Calculated properties

| Crystal | Symmetry | Case | Theory | Remark | Result |
|---|---|---|---|---|---|
| NaZnSb | P4/nmm | +1% equibiaxial strain in (001) | DFT (PBEsol) | - | density of states N(E) averaged over approximately E_F ± 0.2 eV 0.120 states/eV per atom; polarization-averaged intraband plasma energy 1.855 eV; unscreened plasma energy in the basal plane 2.231 eV; unscreened plasma frequency along c 0.607 eV; ρ × λ (directional average) 77.20 10⁻¹⁶ Ω m²; ρ_0λ within the basal plane 56.42 10⁻¹⁶ Ω m² |
| D022 NbAl3 | I4/mmm | - | DFT (r2SCAN) | - | density of states N(E) averaged over approximately E_F ± 0.2 eV 0.116 states/eV per atom |
| Pt7Sb | Fm-3m | - | DFT (r2SCAN) | - | density of states N(E) averaged over approximately E_F ± 0.2 eV 1.029 states/eV per atom |
| VRhCd2 | Fm-3m | - | DFT (PBE) | doubtful | density of states N(E) averaged over approximately E_F ± 0.2 eV 1.410 states/eV per atom; mean carrier speed at the Fermi energy 1.247 10⁵ m/s; elastic tensor component C11 125.2 GPa; elastic tensor component C12 128.2 GPa; elastic tensor component C44 99.29 GPa |
| Nb3Ir | Pm-3n | - | DFT (r2SCAN) | - | density of states N(E) averaged over approximately E_F ± 0.2 eV 0.574 states/eV per atom |
| SbTaAs2Cl2 | P3m1 | at 4 GPa | DFT (PBE) | - | density of states N(E) averaged over approximately E_F ± 0.2 eV 0.747 states/eV per atom |
| NaIn | Fd-3m | -1.2% equibiaxial strain in (001) | DFT (PBEsol) | - | density of states N(E) averaged over approximately E_F ± 0.2 eV 0.229 states/eV per atom; mean carrier speed at the Fermi energy 7.436 10⁵ m/s; polarization-averaged intraband plasma energy 3.737 eV; unscreened plasma energy in the basal plane 3.648 eV; unscreened plasma frequency along c 3.910 eV; ρ × λ (directional average) 29.12 10⁻¹⁶ Ω m² |
| Hf2Pd | I4/mmm | +1% biaxial strain in the (001) plane | DFT (PBEsol) | - | density of states N(E) averaged over approximately E_F ± 0.2 eV 0.573 states/eV per atom; mean carrier speed at the Fermi energy 5.010 10⁵ m/s; polarization-averaged intraband plasma energy 4.711 eV; unscreened plasma energy in the basal plane 4.771 eV; unscreened plasma frequency along c 4.590 eV; ρ × λ (directional average) 12.38 10⁻¹⁶ Ω m² |
| Ti2S3Se | P3m1 | lattice parameters set to Mo2S3Se values | PBE+D3(BJ) | - | density of states N(E) averaged over approximately E_F ± 0.2 eV 0.366 states/eV per atom |
| HfZrC2 | I4_1/amd | - | AM05 | - | density of states N(E) averaged over approximately E_F ± 0.2 eV 0.140 states/eV per atom |
| Co3Sn2 | R-3m | +4.5% equibiaxial strain in (0001) | DFT (r2SCAN) | - | density of states N(E) averaged over approximately E_F ± 0.2 eV 0.698 states/eV per atom; degree of spin polarisation around E_F -43.48 %; largest on-site spin moment 1.548 μ_B |
| CsCl-type MgAu | - | - | DFT (PBEsol) | - | density of states N(E) averaged over approximately E_F ± 0.2 eV 0.282 states/eV per atom; mean carrier speed at the Fermi energy 13.42 10⁵ m/s; VRH shear modulus G 31.97 GPa; polycrystalline Young's modulus (Hill) 86.02 GPa; elastic tensor component C11 109.6 GPa; elastic tensor component C12 84.18 GPa |